| Formula | Space group | Method | Interband part of Im ε(ω) at a photon energy of 0.5 eV | Interband part of Im ε(ω) at a photon energy of 0.75 eV | Interband part of Im ε(ω) at a photon energy of 1 eV | Interband part of Im ε(ω) at a photon energy of 1.25 eV | Interband part of Im ε(ω) at a photon energy of 1.5 eV | Interband part of Im ε(ω) at a photon energy of 2 eV |
|---|---|---|---|---|---|---|---|---|
| BaGe2 (barium digermanide) | P-3m1 | r2SCAN | 14 | 16 | 14 | 12 | 14 | 17 |
| NbNi2Zn | P4/mmm | r2SCAN | 58 | 49 | 45 | 38 | 29 | 21 |